DFT results

Compound, Space group, Functional, Spread of the superconducting gap over the Fermi surface in r2SCAN [%], Coherence length without defects in r2SCAN [nm], London penetration depth without defects in r2SCAN [nm], Product of λ and the phonons' mean square energy in r2SCAN [meV²], Logarithmic mean energy of the phonons that couple [meV]
Th3C2O, "Immm, No. 71", r2SCAN, 43, 165, 48, 581, 24.4